Simulation summary

[HSE06] C₈H₂₄O₄P₂S (P4₂/nmc): calculated minimum direct band gap = 5.79 eV, calculated band-gap energy (incl. SOC) = 5.79 eV